Q: What does DFT-r2SCAN give for intermetallic PtInGa3 (P2_1/m, no. 11)?
A: The absorption cross section per unit volume of a small sphere in water from 400 to 700 nm is 9.3 μm²/μm³ and the absorption cross section per unit volume of a small sphere in water from 700 to 1350 nm is 2.6 μm²/μm³.

Q: What does DFT-r2SCAN give for Mg3RhAl3Ge2 (magnesium rhodium aluminum germanide) (P-62m, no. 189)?
A: The absorption cross section per unit volume of a small sphere in water from 400 to 700 nm is 12 μm²/μm³ and the absorption cross section per unit volume of a small sphere in water from 700 to 1350 nm is 6.5 μm²/μm³.

Task: estimate the DFT-r2SCAN result for CaYRhGe2 (calcium yttrium rhodium germanide) (C2/m, no. 12).
Answer: absorption cross section per unit volume of a small sphere in water from 400 to 700 nm 18 μm²/μm³ and absorption cross section per unit volume of a small sphere in water from 700 to 1350 nm 6.3 μm²/μm³

Q: What does DFT-r2SCAN give for Pt4Ba2Sb3As (P-4m2, no. 115)?
A: The absorption cross section per unit volume of a small sphere in water from 400 to 700 nm is 24 μm²/μm³ and the absorption cross section per unit volume of a small sphere in water from 700 to 1350 nm is 7.3 μm²/μm³.

Q: What does DFT-r2SCAN give for Sr4Zn3Si5 (strontium zinc silicide) (P-6m2, no. 187)?
A: The absorption cross section per unit volume of a small sphere in water from 400 to 700 nm is 16 μm²/μm³ and the absorption cross section per unit volume of a small sphere in water from 700 to 1350 nm is 6.4 μm²/μm³.

Task: estimate the DFT-r2SCAN result for intermetallic Y3HfAl8 (P3m1, no. 156).
Answer: absorption cross section per unit volume of a small sphere in water from 400 to 700 nm 11 μm²/μm³ and absorption cross section per unit volume of a small sphere in water from 700 to 1350 nm 4.6 μm²/μm³

Task: estimate the DFT-r2SCAN result for intermetallic YScRh4Ga2 (P4/mmm, no. 123).
Answer: absorption cross section per unit volume of a small sphere in water from 400 to 700 nm 16 μm²/μm³ and absorption cross section per unit volume of a small sphere in water from 700 to 1350 nm 4.6 μm²/μm³

Task: estimate the DFT-r2SCAN result for intermetallic ZrTi2In (P4/mmm, no. 123).
Answer: absorption cross section per unit volume of a small sphere in water from 400 to 700 nm 14 μm²/μm³ and absorption cross section per unit volume of a small sphere in water from 700 to 1350 nm 5.1 μm²/μm³

Q: What does DFT-r2SCAN give for Mn3Sn2Se2 (R-3m)?
A: The absorption cross section per unit volume of a small sphere in water from 400 to 700 nm is 17 μm²/μm³ and the absorption cross section per unit volume of a small sphere in water from 700 to 1350 nm is 6.9 μm²/μm³.

Q: What does DFT-r2SCAN give for Sc2RuAuC (scandium ruthenium gold carbide) (P4/mmm, no. 123)?
A: The absorption cross section per unit volume of a small sphere in water from 400 to 700 nm is 22 μm²/μm³ and the absorption cross section per unit volume of a small sphere in water from 700 to 1350 nm is 6.8 μm²/μm³.

Q: What does DFT-r2SCAN give for MgCo4Al8 (I4/mmm)?
A: The absorption cross section per unit volume of a small sphere in water from 400 to 700 nm is 15 μm²/μm³ and the absorption cross section per unit volume of a small sphere in water from 700 to 1350 nm is 6.4 μm²/μm³.

Q: What does DFT-r2SCAN give for intermetallic Ti3Rh2Zn (P-3m1, no. 164)?
A: The absorption cross section per unit volume of a small sphere in water from 400 to 700 nm is 15 μm²/μm³ and the absorption cross section per unit volume of a small sphere in water from 700 to 1350 nm is 4.7 μm²/μm³.

Q: What does DFT-r2SCAN give for intermetallic CaZn11 (I4_1/amd, no. 141)?
A: The absorption cross section per unit volume of a small sphere in water from 400 to 700 nm is 7.5 μm²/μm³ and the absorption cross section per unit volume of a small sphere in water from 700 to 1350 nm is 2.5 μm²/μm³.

Task: estimate the DFT-r2SCAN result for intermetallic CaCu2In3 (P6/mmm, no. 191).
Answer: absorption cross section per unit volume of a small sphere in water from 400 to 700 nm 17 μm²/μm³ and absorption cross section per unit volume of a small sphere in water from 700 to 1350 nm 3.6 μm²/μm³

Q: What does DFT-r2SCAN give for intermetallic YScCuAg (P4mm, no. 99)?
A: The absorption cross section per unit volume of a small sphere in water from 400 to 700 nm is 29 μm²/μm³ and the absorption cross section per unit volume of a small sphere in water from 700 to 1350 nm is 8.0 μm²/μm³.

Task: estimate the DFT-r2SCAN result for Y3ScP4 (yttrium scandium phosphide) (P2/c, no. 13).
Answer: absorption cross section per unit volume of a small sphere in water from 400 to 700 nm 12 μm²/μm³ and absorption cross section per unit volume of a small sphere in water from 700 to 1350 nm 4.1 μm²/μm³

Task: estimate the DFT-r2SCAN result for intermetallic FeAgZn4 (P4/mmm, no. 123).
Answer: absorption cross section per unit volume of a small sphere in water from 400 to 700 nm 12 μm²/μm³ and absorption cross section per unit volume of a small sphere in water from 700 to 1350 nm 4.4 μm²/μm³

Q: What does DFT-r2SCAN give for intermetallic Mg3NbPd12 (P4/mmm, no. 123)?
A: The absorption cross section per unit volume of a small sphere in water from 400 to 700 nm is 14 μm²/μm³ and the absorption cross section per unit volume of a small sphere in water from 700 to 1350 nm is 4.3 μm²/μm³.

Task: estimate the r2SCAN+rVV10 result for CaInBi2 (P4/mmm).
Answer: absorption cross section per unit volume of a small sphere in water from 400 to 700 nm 16 μm²/μm³ and absorption cross section per unit volume of a small sphere in water from 700 to 1350 nm 2.2 μm²/μm³

Q: What does DFT-r2SCAN give for GdCr2Si2 (I4/mmm)?
A: The absorption cross section per unit volume of a small sphere in water from 400 to 700 nm is 12 μm²/μm³ and the absorption cross section per unit volume of a small sphere in water from 700 to 1350 nm is 5.1 μm²/μm³.

Task: estimate the DFT-r2SCAN result for intermetallic Ca5AgZn2 (I4/mcm, no. 140).
Answer: absorption cross section per unit volume of a small sphere in water from 400 to 700 nm 62 μm²/μm³ and absorption cross section per unit volume of a small sphere in water from 700 to 1350 nm 4.6 μm²/μm³

Q: What does DFT-r2SCAN give for Sc5Pd2Pt5 (C2/m)?
A: The absorption cross section per unit volume of a small sphere in water from 400 to 700 nm is 23 μm²/μm³ and the absorption cross section per unit volume of a small sphere in water from 700 to 1350 nm is 5.6 μm²/μm³.

Q: What does DFT-r2SCAN give for intermetallic MoCr3 (Fm-3m, no. 225)?
A: The absorption cross section per unit volume of a small sphere in water from 400 to 700 nm is 6.0 μm²/μm³ and the absorption cross section per unit volume of a small sphere in water from 700 to 1350 nm is 2.0 μm²/μm³.

Task: estimate the DFT-r2SCAN result for intermetallic ZrMo (P4/nmm, no. 129).
Answer: absorption cross section per unit volume of a small sphere in water from 400 to 700 nm 11 μm²/μm³ and absorption cross section per unit volume of a small sphere in water from 700 to 1350 nm 4.1 μm²/μm³